We ran r²SCAN on a neutral In-on-P antisite (next to 2 Ga and 2 In) in In3GaP2As2 (Pmm2) (32-atom cell, from the pure elements) (remark: doubtful: it includes the strain energy of another functional's geometry) and found that its energy of formation is 2.25 eV.

When a neutral Zr-on-Ti antisite defect (ZrTi) (site 1 of 2) in HfZrTi$_{2}$O$_{8}$ (Pm, #6) (relative to the pure elements, supercell of 24 atoms) is calculated with LAK (remark: doubtful: it includes the strain energy of another functional's geometry), the energy of formation is -0.74 eV.